DFT results

Within DFT (PBEsol), HfCo2In (space group Immm) is found to have a unit cell volume of 116.7 Å³ and a number of atoms in the cell of 8.

Within PET-OMAD-S+D3(BJ) (machine-learned potential), BeBrCl (space group Ima2) is found to have a unit cell volume (12 atoms) of 272.8 Å³.

Within HSE06+D3, ytterbium(II) chloride (YbCl2) (space group Pbca) is found to have a unit cell volume of 590.4 Å³ and a number of atoms in the cell of 24.

LuCuO2 (space group R-3m) was studied in vdW-DF-C09, where its unit cell volume (hexagonal axes) equals 173.3 Å³ and its number of formula units Z equals 3.

Within DFT (PBEsol), ScAl3N4 (space group Pm) is found to have a unit cell volume (8 atoms) of 90.45 Å³.

Within r2SCAN meta-GGA, Ga5PBi3Sb (space group R3m) is found to have a unit cell volume (hexagonal axes, 30 atoms) of 867.0 Å³ and a volume per atom of 28.90 Å³.

Fe3CoNi (space group P4mm) was studied in EAM (force field), where its unit cell volume equals 114.6 Å³ and its number of formula units Z equals 2.

YFeB (space group P4/nmm) was studied in SevenNet-l3i5 (machine-learned potential), where its unit cell volume (6 atoms) equals 95.98 Å³.